DFT results

Compound  Space group  Case  Theory  Remark  Result
spinel magnesium scandium selenide  Fd-3m  negative charge carriers (e⁻)  r2SCAN + spin-orbit coupling  -  S (300 K, doping 1e+18 cm⁻³) -411 uV/K; S (300 K, doping 1e+19 cm⁻³) -221 uV/K; S (300 K, doping 1e+20 cm⁻³) -84 uV/K; S (300 K, doping 1e+21 cm⁻³) -48 uV/K
Ba9Ge4O  I4/m  holes  r2SCAN + spin-orbit coupling  The undoped crystal's own electrons and holes change the coefficient by 10 μV/K or more up to 10¹⁸ per cm³ at 300 K, up to 10²⁰ at 600 K and up to 10²⁰ at 900 K, and the second set's often at heavier doping and lower temperature too. Those values, of which some even have their sign reversed, hang on the gap, and on giving electrons and holes the same relaxation time. r2SCAN usually makes a gap too narrow. HSE06 gives these bands a gap of 0.39 eV  S (300 K, doping 1e+18 cm⁻³) 589 uV/K; S (300 K, doping 1e+19 cm⁻³) 404 uV/K; S (300 K, doping 1e+20 cm⁻³) 220 uV/K; S (300 K, doping 1e+21 cm⁻³) 75 uV/K
BS2F3  C2/c  negative charge carriers (e⁻)  HSE06 + spin-orbit coupling  -  S (300 K, doping 1e+18 cm⁻³) -695 uV/K; S (300 K, doping 1e+19 cm⁻³) -497 uV/K; S (300 K, doping 1e+20 cm⁻³) -300 uV/K; S (300 K, doping 1e+21 cm⁻³) -116 uV/K
Mg6Se5S  C2/m  hole carriers  r2SCAN + spin-orbit coupling  -  S (300 K, doping 1e+18 cm⁻³) 560 uV/K; S (300 K, doping 1e+19 cm⁻³) 365 uV/K; S (300 K, doping 1e+20 cm⁻³) 189 uV/K; S (300 K, doping 1e+21 cm⁻³) 70 uV/K
aluminium monoxycarbide  R-3m  negative charge carriers (e⁻)  HSE06 + spin-orbit coupling  -  S (300 K, doping 1e+18 cm⁻³) -347 uV/K; S (300 K, doping 1e+19 cm⁻³) -163 uV/K; S (300 K, doping 1e+20 cm⁻³) -45 uV/K
BeLiSb  P63mc  hole carriers  r2SCAN + spin-orbit coupling  The undoped crystal's own electrons and holes change the coefficient by 10 μV/K or more up to 10¹⁸ per cm³ at 900 K, and the second set's often at heavier doping and lower temperature too. Those values hang on the gap, and on giving electrons and holes the same relaxation time. r2SCAN usually makes a gap too narrow. HSE06 gives these bands a gap of 1.12 eV  S (300 K, doping 1e+18 cm⁻³) 345 uV/K; S (300 K, doping 1e+19 cm⁻³) 175 uV/K; S (300 K, doping 1e+20 cm⁻³) 71 uV/K
Ag2Ba3S4  C2/m  hole carriers  r2SCAN + spin-orbit coupling  -  S (300 K, doping 1e+18 cm⁻³) 588 uV/K; S (300 K, doping 1e+19 cm⁻³) 391 uV/K; S (300 K, doping 1e+20 cm⁻³) 204 uV/K; S (300 K, doping 1e+21 cm⁻³) 77 uV/K
Ga7Pd3  Im-3m  hole carriers  HSE06 + spin-orbit coupling  -  S (300 K, doping 1e+18 cm⁻³) 2 uV/K; S (300 K, doping 1e+19 cm⁻³) 2 uV/K; S (300 K, doping 1e+20 cm⁻³) 1 uV/K; S (300 K, doping 1e+21 cm⁻³) 1 uV/K
TiSn2O4  P42/mbc  electrons  r2SCAN + spin-orbit coupling  The undoped crystal's own electrons and holes change the coefficient by 10 μV/K or more up to 10¹⁸ per cm³ at 900 K, and the second set's often at heavier doping and lower temperature too. Those values hang on the gap, and on giving electrons and holes the same relaxation time. r2SCAN usually makes a gap too narrow  S (300 K, doping 1e+18 cm⁻³) -589 uV/K; S (300 K, doping 1e+19 cm⁻³) -393 uV/K; S (300 K, doping 1e+20 cm⁻³) -215 uV/K; S (300 K, doping 1e+21 cm⁻³) -97 uV/K
KSb(PO4)2  R-3  electrons  r2SCAN + spin-orbit coupling  -  S (300 K, doping 1e+18 cm⁻³) -490 uV/K; S (300 K, doping 1e+19 cm⁻³) -295 uV/K; S (300 K, doping 1e+20 cm⁻³) -124 uV/K; S (300 K, doping 1e+21 cm⁻³) -26 uV/K
BiZrO4  P-1  holes  r2SCAN + spin-orbit coupling  The undoped crystal's own electrons and holes change the coefficient by 10 μV/K or more up to 10¹⁸ per cm³ at 900 K, and the second set's often at heavier doping and lower temperature too. Those values hang on the gap, and on giving electrons and holes the same relaxation time. r2SCAN usually makes a gap too narrow. HSE06 gives these bands a gap of 2.26 eV  S (300 K, doping 1e+18 cm⁻³) 707 uV/K; S (300 K, doping 1e+19 cm⁻³) 509 uV/K; S (300 K, doping 1e+20 cm⁻³) 314 uV/K; S (300 K, doping 1e+21 cm⁻³) 128 uV/K
Ba3IrC3N3  P63/m  negative charge carriers (e⁻)  HSE06 + spin-orbit coupling  -  S (300 K, doping 1e+18 cm⁻³) -444 uV/K; S (300 K, doping 1e+19 cm⁻³) -251 uV/K; S (300 K, doping 1e+20 cm⁻³) -93 uV/K
SnAlSe  R-3m  negative charge carriers (e⁻)  r2SCAN + spin-orbit coupling  The undoped crystal's own electrons and holes change the coefficient by 10 μV/K or more up to 10²¹ per cm³ at 300 K, up to 10²¹ at 600 K and up to 10²¹ at 900 K, and the second set's often at heavier doping and lower temperature too. Those values, of which some even have their sign reversed, hang on the overlap, and on giving electrons and holes the same relaxation time. r2SCAN can close a real gap. HSE06 gives these bands no gap  S (300 K, doping 1e+21 cm⁻³) -41 uV/K
cubic double perovskite GaSr2SbO6  -  negative charge carriers (e⁻)  r2SCAN + spin-orbit coupling  -  S (300 K, doping 1e+18 cm⁻³) -306 uV/K; S (300 K, doping 1e+19 cm⁻³) -130 uV/K; S (300 K, doping 1e+20 cm⁻³) -34 uV/K
sodium hydrazinidoborane  P21/c  negative charge carriers (e⁻)  HSE06 + spin-orbit coupling  -  S (300 K, doping 1e+18 cm⁻³) -594 uV/K; S (300 K, doping 1e+19 cm⁻³) -397 uV/K; S (300 K, doping 1e+20 cm⁻³) -208 uV/K; S (300 K, doping 1e+21 cm⁻³) -65 uV/K
CsC4O3N2H4I  P-1  electrons  r2SCAN + spin-orbit coupling  The electrons are so heavy that they may hop rather than move in bands, which the calculation assumes  S (300 K, doping 1e+18 cm⁻³) -694 uV/K; S (300 K, doping 1e+19 cm⁻³) -496 uV/K; S (300 K, doping 1e+20 cm⁻³) -297 uV/K; S (300 K, doping 1e+21 cm⁻³) -91 uV/K
lead(II) zirconate  Cm  negative charge carriers (e⁻)  r2SCAN + spin-orbit coupling  -  S (300 K, doping 1e+18 cm⁻³) -389 uV/K; S (300 K, doping 1e+19 cm⁻³) -198 uV/K; S (300 K, doping 1e+20 cm⁻³) -60 uV/K
BiAgBaSe3  P21/m  hole carriers  HSE06 + spin-orbit coupling  -  S (300 K, doping 1e+18 cm⁻³) 594 uV/K; S (300 K, doping 1e+19 cm⁻³) 396 uV/K; S (300 K, doping 1e+20 cm⁻³) 200 uV/K; S (300 K, doping 1e+21 cm⁻³) 19 uV/K
PbBi6O20P4  P-1  negative charge carriers (e⁻)  HSE06 + spin-orbit coupling  -  S (300 K, doping 1e+18 cm⁻³) -594 uV/K; S (300 K, doping 1e+19 cm⁻³) -396 uV/K; S (300 K, doping 1e+20 cm⁻³) -206 uV/K; S (300 K, doping 1e+21 cm⁻³) -56 uV/K
Ba2HoSbO6  Fm-3m  electrons  r2SCAN + spin-orbit coupling  -  S (300 K, doping 1e+18 cm⁻³) -376 uV/K; S (300 K, doping 1e+19 cm⁻³) -188 uV/K; S (300 K, doping 1e+20 cm⁻³) -58 uV/K; S (300 K, doping 1e+21 cm⁻³) -37 uV/K
KH3F4  R-3c  negative charge carriers (e⁻)  HSE06 + spin-orbit coupling  -  S (300 K, doping 1e+18 cm⁻³) -425 uV/K; S (300 K, doping 1e+19 cm⁻³) -233 uV/K; S (300 K, doping 1e+20 cm⁻³) -79 uV/K
TaRhCa2O6  P21/c  hole carriers  r2SCAN + spin-orbit coupling  The undoped crystal's own electrons and holes change the coefficient by 10 μV/K or more up to 10¹⁸ per cm³ at 900 K, and the second set's often at heavier doping and lower temperature too. Those values hang on the gap, and on giving electrons and holes the same relaxation time. r2SCAN usually makes a gap too narrow. HSE06 gives these bands a gap of 2.93 eV; The holes are so heavy that they may hop rather than move in bands, which the calculation assumes  S (300 K, doping 1e+18 cm⁻³) 763 uV/K; S (300 K, doping 1e+19 cm⁻³) 565 uV/K; S (300 K, doping 1e+20 cm⁻³) 368 uV/K; S (300 K, doping 1e+21 cm⁻³) 178 uV/K
lead zirconate titanate 50/50  Cm  negative charge carriers (e⁻)  r2SCAN + spin-orbit coupling  -  S (300 K, doping 1e+18 cm⁻³) -509 uV/K; S (300 K, doping 1e+19 cm⁻³) -316 uV/K; S (300 K, doping 1e+20 cm⁻³) -156 uV/K; S (300 K, doping 1e+21 cm⁻³) -70 uV/K
alpha-mercury(I) molybdate  C2/c  negative charge carriers (e⁻)  HSE06 + spin-orbit coupling  -  S (300 K, doping 1e+18 cm⁻³) -575 uV/K; S (300 K, doping 1e+19 cm⁻³) -378 uV/K; S (300 K, doping 1e+20 cm⁻³) -191 uV/K; S (300 K, doping 1e+21 cm⁻³) -58 uV/K